First-principles data

Task: estimate the PBEsol+DMFT result for IrRh (space group #59).
Answer: electronic specific heat coefficient C_el/T 5.714 mJ/(mol K²)

Task: estimate the PBEsol+DMFT result for ZrW2Cr3N6 (space group #149).
Answer: electronic specific heat coefficient C_el/T 37.58 mJ/(mol K²)

Measurements on Co2B (I4/mcm) find a Sommerfeld coefficient of 13.401 mJ/(mol K²).
Q: What does PBEsol+DMFT give for Co2B (dicobalt boride) (space group #140)?
A: The electronic specific heat coefficient C_el/T is 32.85 mJ/(mol K²).

Task: estimate the DFT-r2SCAN result for Na2UZr2S6 (space group #12).
Answer: energy above the convex hull 34 meV per atom, cohesive energy (E_coh) 5.11 eV per atom, total density of states (TDOS) at E_F 0.36 per eV per atom, unenhanced Sommerfeld coefficient γ 9.2 mJ/(mol K²), mass per unit volume 4.33 g/cm^3 and DFT+SOC formation energy -1.768 eV per atom

Q: What does DFT-r2SCAN give for CrMnAlB2 (space group #38)?
A: The energy above the convex hull is 7 meV per atom, the cohesive energy (E_coh) is 4.93 eV per atom, the total density of states (TDOS) at E_F is 0.39 per eV per atom, the unenhanced Sommerfeld coefficient γ is 4.60 mJ/(mol K²) and the mass per unit volume is 5.50 g/cm^3.

Q: What does DFT-r2SCAN give for HfTi2Fe4As4 (space group #6)?
A: The energy above the convex hull is 49 meV per atom, the cohesive energy (E_coh) is 4.74 eV per atom, the total density of states (TDOS) at E_F is 0.40 per eV per atom, the unenhanced Sommerfeld coefficient γ is 10.3 mJ/(mol K²), the mass per unit volume is 7.71 g/cm^3 and the DFT+SOC formation energy is -0.572 eV per atom.

Q: What does DFT-r2SCAN give for Mg4Ag3Al (space group #123)?
A: The energy above the convex hull is 42 meV per atom, the cohesive energy (E_coh) is 2.52 eV per atom, the total density of states (TDOS) at E_F is 0.28 per eV per atom, the unenhanced Sommerfeld coefficient γ is 5.28 mJ/(mol K²) and the mass per unit volume is 5.09 g/cm^3.

Q: What does DFT-r2SCAN give for Y2Ni3CuP4 (space group #115)?
A: The energy above the convex hull is 36 meV per atom, the cohesive energy (E_coh) is 4.95 eV per atom, the total density of states (TDOS) at E_F is 0.30 per eV per atom, the unenhanced Sommerfeld coefficient γ is 7.0 mJ/(mol K²) and the mass per unit volume is 6.22 g/cm^3.